Calculations on tetragonal LuLaMgSe₄ (I4mm) with MACE-MPA-0 (machine-learned potential) yield a unit cell volume of 365.2 Å³ and a number of atoms in the cell of 14.

Calculations on trigonal RbCsTeSe (P3m1) with rSCAN yield a unit cell volume of 186.1 Å³ and a number of formula units Z of 1.

Calculations on orthorhombic ordered Mg₁.₅Zn₀.₅Sn (Ibam) with r2SCAN meta-GGA yield a conventional cell volume (24 atoms) of 544.3 Å³.

With r²SCANh, we obtain for tetragonal AlCu₁₆B₁₅Se₃₂ (I4̄) a unit cell volume (Z = 2) of 2193 Å³.